We ran r²SCAN+rVV10 on the 1L Sb2Te3/1T-TaS2 interface and found that its work per unit area to rigidly separate the interface is 0.296 J/m², its interfacial separation d_int is 3.31 Å, its contact work function is 5.20 eV and its E_vac(with sheet) − E_vac(without sheet) is -0.323 eV.

When LaRhPtSn2 [P4/nmm] is calculated with r2SCAN meta-GGA, the closest Rh–Sn contact distance is 2.63 Å, the closest Pt–Sn contact distance is 2.64 Å and the closest La–Pt contact distance is 3.45 Å.

We ran r2SCAN meta-GGA on ScPd2Ga [P63/mmc] and found that its ωp is 5.10 eV, its RMS Fermi velocity is 5.06 ×10⁵ m/s, its ρ0λ product is 10.4 ×10⁻¹⁶ Ω m², its plasma frequency along the direction where it is lowest is 4.07 eV, its maximum Drude plasma frequency is 5.54 eV and its ρλ along the most favorable axis is 8.97 ×10⁻¹⁶ Ω m².

We ran MACE-MPA-0+D3(BJ) (machine-learned potential) on CsCoO2 [P4/nmm] (remark: not the ground state) and found that its lowest zone-center optical phonon frequency (negative if imaginary) is 51.91 1/cm.

We ran r²SCAN+rVV10 on AcSbOS2 [P4/nmm] and found that its electron eff. mass (ab plane) is 0.12 m0 and its electron mass parallel to the c-axis is 9.8 m0.

When the Au(111)/LaAlO3(10−14) interface is calculated with r²SCAN+rVV10 with HSE06 band edges, the electron injection barrier is 2.11 eV.

When SrNb4O6 [P4/mmm] is calculated with r2SCAN meta-GGA, the F_vib(50 K) is 59 meV atom⁻¹, the F_vib(100 K) is 57 meV atom⁻¹, the F_vib(200 K) is 46 meV atom⁻¹, the F_vib(298 K) is 28 meV atom⁻¹, the F_vib(600 K) is -67 meV atom⁻¹ and the F_vib(1000 K) is -249 meV atom⁻¹.

We ran r2SCAN meta-GGA on La6AgSn [I4/mmm] (remark: metallic, and in good metals electrons carry most of the heat) and found that its bulk modulus divided by modulus of rigidity is 2.35, its longitudinal sound velocity is 3.00 km/s, its S-wave velocity VS is 1.56 km/s, its Debye-averaged speed of sound is 1.75 km/s, its Debye temp. is 163 K and its κph,min is 0.33 W/mK.

We ran r2SCAN meta-GGA on Ca2NbN3 [C2/c] and found that its closest Nb–N contact distance is 1.93 Å and its closest Ca–N contact distance is 2.36 Å.

When La2Au4GaGe3 [P-4m2] is calculated with HSE06 hybrid DFT, the DOS near EF (about ±0.4 eV) is 0.290 states/eV per atom.

When Sc6Mg5Bi [Cmmm] is calculated with r2SCAN meta-GGA, the magnitude of the Sc spin magnetic moment with spin-orbit coupling is 0.24 μB.

When LiTiRhPb [F-43m] is calculated with PET-OMAD-S (machine-learned potential), the lowest zone-center optical phonon frequency (negative if imaginary) is 162.0 1/cm, the lattice thermal conductivity at 300 K, averaged over x, y and z is 4.828 W/mK and the average lattice thermal conductivity of the isotopically pure crystal at 300 K is 4.869 W/mK.

We ran r2SCAN meta-GGA on Ir2Si [P-62m] and found that its net magnetic moment μ is 0.00 Bohr magnetons per atom.

When BaMgF4 (010) [Cmc2_1] (terminated by F over F and Ba, from the bulk band edges) is calculated with HSE06 hybrid DFT, the conduction band minimum below the vacuum level is 0.58 eV.

When BaLaMg17 [R3m] is calculated with r2SCAN meta-GGA, the computed VBM–CBM gap is 0.00 eV.

We ran r²SCAN+rVV10 on a sheet of Li2PtBr6 [P-31m] (3 layers) and found that its conduction band minimum below the vacuum level is 5.20 eV.